DFT results

the neodymium iron nickel germanide Nd₂FeNi₂Ge₅ [Ibam] was studied in PBE, where its cell volume (40 atoms) equals 694.4 Å³.
Within MS1, intermetallic VIr [Pm3̄m] is found to have a volume of the unit cell of 27.94 Å³ and a number of atoms in the cell of 2.
Within r2SCAN, CaP₆N₁₂H₄ [Cmce] is found to have a unit cell volume of 944.8 Å³ and a number of formula units Z of 4.
Within PET-OMat-S (machine-learned potential), the tantalum niobium nitride Ta₃NbN₄ [Pmm2] is found to have a volume of the conventional unit cell of 87.98 Å³, a number of formula units Z of 1 and a volume per atom of 11.00 Å³.
Within WC, wurtzite ZnTe [P63mc] is found to have a volume of the conventional unit cell of 116.0 Å³, a number of atoms in the cell of 4 and a volume per atom of 29.00 Å³.
the hafnium indium oxide Hf₃InO [Cmcm] was studied in MACE-MPA-0 (machine-learned potential), where its unit cell volume (Z = 4) equals 351.8 Å³.
Within r²SCAN+U, Sr6Co5O15 [C2] is found to have a volume of the conventional unit cell of 653.1 Å³ and a number of formula units Z of 2.
Within MACE-MPA-0 (machine-learned potential), ferroelectric LiNbO3 [R3c] is found to have a volume of the conventional unit cell (hexagonal axes, 30 atoms) of 335.5 Å³ and a volume per atom of 11.18 Å³.
Within PBE, B2 CoTi [Pm3̄m] is found to have a unit-cell volume (Z = 1) of 26.45 Å³ and a volume per atom of 13.22 Å³.
Within PBEsol, Sr2TiSnO6 [Pmm2] is found to have a unit cell volume (10 atoms) of 126.7 Å³ and a volume per atom of 12.67 Å³.
In2AlBAs4 [Pmm2] was studied in MACE-MPA-0 (machine-learned potential), where its volume of the conventional unit cell equals 191.4 Å³ and its number of formula units Z equals 1.
Zn₄SeS₃ [P4̄3m] was studied in Stillinger-Weber (force field), where its cell volume V equals 166.5 Å³ and its number of formula units Z equals 1.
Within r²SCAN+rVV10, AlSiTe [R-3m] is found to have a unit cell volume (hexagonal axes, Z = 6) of 488.2 Å³.
the lanthanum thallium sulfide LaTlS₂ [R3̄m] was studied in vdW-DF3-opt1, where its unit cell volume (hexagonal axes) equals 339.4 Å³, its number of atoms in the cell equals 12 and its volume per atom equals 28.29 Å³.
intermetallic PdAu₆Zn₅ [Cmmm] was studied in r2SCAN, where its unit cell volume (24 atoms) equals 379.2 Å³ and its volume per atom equals 15.80 Å³.
Within OFR2, intermetallic Co₂MnSn [Fm3̄m] is found to have a cell volume V (16 atoms) of 206.6 Å³.
Within r2SCAN, KNa₁₁BiNb₃O₁₆ [Cm] is found to have a unit cell volume (64 atoms) of 819.8 Å³.
Hf₂ZrGeO₈ [Pmm2] was studied in PBEsol, where its cell volume V (12 atoms) equals 129.0 Å³.
CuCd2GaTe4 [I-42m] was studied in r²SCAN+rVV10, where its cell volume equals 489.3 Å³ and its number of formula units Z equals 2.
intermetallic AuAg₅ [P6̄2m] was studied in PET-OMat-S (machine-learned potential), where its unit cell volume (Z = 1) equals 107.2 Å³ and its volume per atom equals 17.87 Å³.
BaYbLuNiO₅ [Imm2] was studied in HSE06 (remark: doubtful: the pseudopotential, basis or grid may have caused an error), where its unit cell volume equals 236.7 Å³, its number of formula units Z equals 2 and its volume per atom equals 13.15 Å³.
C₁₀H₆N₄O₄ [Fmmm] was studied in r²SCAN+D3(BJ)-ATM, where its volume of the unit cell (Z = 4) equals 911.9 Å³.
Within LDA, CsAgSnCl6 [P312] is found to have a cell volume V of 284.6 Å³ and a number of atoms in the cell of 9.
Within PBEsol, MgCdHgSnO₄ [Cm] is found to have a conventional cell volume of 237.8 Å³, a number of formula units Z of 2 and a volume per atom of 14.87 Å³.
Within r2SCAN, Li₂PoO₃ [C2/c] is found to have a unit cell volume (24 atoms) of 277.4 Å³ and a volume per atom of 11.56 Å³.
Within SevenNet-l3i5 (machine-learned potential), ordered InP₀.₂₅As₀.₅Sb₀.₂₅ [I4̄2m] is found to have a volume of the conventional unit cell of 485.0 Å³ and a number of atoms in the cell of 16.
intermetallic Ba₂Tl₃Sn [P3m1] was studied in r2SCAN, where its unit cell volume (6 atoms) equals 218.0 Å³.
the lithium iron sulfide Li₂Fe₅S₈ [C2/m] was studied in r2SCAN, where its unit cell volume equals 514.5 Å³ and its number of atoms in the cell equals 30.
Within r2SCAN, intermetallic Ba₂Pd₆ZnGa [C2/m] is found to have a cell volume (20 atoms) of 432.8 Å³ and a volume per atom of 21.64 Å³.
Within SevenNet-0 (machine-learned potential), NiAs-type CrSb is found to have a unit-cell volume (4 atoms) of 82.16 Å³.
Ti6ZnSi [P-6m2] was studied in PBEsol, where its volume of the unit cell equals 122.5 Å³ and its number of formula units Z equals 1.
Within PBE, ordered GaSb₀.₂₅As₀.₇₅ [P4̄3m] is found to have a unit cell volume (8 atoms) of 203.7 Å³.